Computed values

AgGeY (F-43m), at T = 600 K | r2SCAN | heat-carrier mean free path (median) 38 nm | median group velocity of heat-carrying phonons 2.3 km/s | median heat-carrier lifetime 13 ps
HgK4P2 (R-3m), at T = 300 K | r2SCAN+rVV10 | heat-carrier mean free path (median) 30 nm | median group velocity of heat-carrying phonons 1.7 km/s | median heat-carrier lifetime 15 ps
corundum-type Mg4Nb2O9, at T = 300 K | r2SCAN | heat-carrier mean free path (median) 49 nm | median group velocity of heat-carrying phonons 4.1 km/s | median heat-carrier lifetime 11 ps
O4SrTm2 (Pnma), at T = 300 K | r2SCAN | heat-carrier mean free path (median) 33 nm | median group velocity of heat-carrying phonons 2.6 km/s | median heat-carrier lifetime 11 ps
Ca5Mn4O9 (Cm), at 300 K | r2SCAN+U | heat-carrier mean free path (median) 26 nm | median group velocity of heat-carrying phonons 4.1 km/s | median heat-carrier lifetime 5.9 ps
BaHfO9Si3 (P-6c2), at T = 300 K | r2SCAN | heat-carrier mean free path (median) 41 nm | median group velocity of heat-carrying phonons 2.9 km/s | median heat-carrier lifetime 11 ps
AsCdPSi (I2_12_12_1), at T = 300 K | r2SCAN | heat-carrier mean free path (median) 310 nm | median group velocity of heat-carrying phonons 2.5 km/s | median heat-carrier lifetime 93 ps
silver antimony sulfide (AgSbS2) (Pnma), at T = 300 K | r2SCAN+rVV10 | heat-carrier mean free path (median) 6.8 nm | median group velocity of heat-carrying phonons 1.4 km/s | median heat-carrier lifetime 4.9 ps
B2Fe4MnSi (I4/mcm), at T = 600 K | r2SCAN | heat-carrier mean free path (median) 21 nm | median group velocity of heat-carrying phonons 3.7 km/s | median heat-carrier lifetime 6.0 ps
Au2SnF8 (P-1), at 300 K | r2SCAN+rVV10 | heat-carrier mean free path (median) 8.3 nm | median group velocity of heat-carrying phonons 1.6 km/s | median heat-carrier lifetime 4.9 ps
BiFeSe (Pbca), at 300 K | r2SCAN | heat-carrier mean free path (median) 40 nm | median group velocity of heat-carrying phonons 1.6 km/s | median heat-carrier lifetime 24 ps
HfNi4Sb4Zr2 (I-42m), at T = 300 K | r2SCAN | heat-carrier mean free path (median) 74 nm | median group velocity of heat-carrying phonons 2.7 km/s | median heat-carrier lifetime 22 ps
AgO5PSn (C2/c), at T = 600 K | r2SCAN | heat-carrier mean free path (median) 1.8 nm | median group velocity of heat-carrying phonons 2.1 km/s | median heat-carrier lifetime 0.88 ps
B6Nb5 (Cmmm), at T = 600 K | r2SCAN | heat-carrier mean free path (median) 76 nm | median group velocity of heat-carrying phonons 4.0 km/s | median heat-carrier lifetime 19 ps
velikite (Cu2HgS4Sn), at T = 300 K | r2SCAN | heat-carrier mean free path (median) 29 nm | median group velocity of heat-carrying phonons 1.9 km/s | median heat-carrier lifetime 17 ps
α-PbO2-type titanium dioxide, at T = 600 K | r2SCAN | heat-carrier mean free path (median) 6.7 nm | median group velocity of heat-carrying phonons 4.0 km/s | median heat-carrier lifetime 1.5 ps